Simulation summary

[r²SCAN+rVV10 with independent particles and HSE06's gap, at long wavelengths] TcO3F (P21/c): IPA birefringence Δn(0) in the static limit = 0.398, independent-particle refractive index in the long-wavelength limit = 2.24
[r²SCAN+rVV10 with independent particles and HSE06's gap, at long wavelengths] BaTeI (P2₁/c, #14): IPA birefringence Δn(0) in the static limit = 0.961, independent-particle refractive index in the long-wavelength limit = 2.85